Simulation summary

Task: estimate the Meep, on r2SCAN result for trigonal Zr3MnOs2 (P-3m1).
Answer: contrast of the mask's dense lines 91.2 % and mask's difference in best focus between two pitches 9.8 nm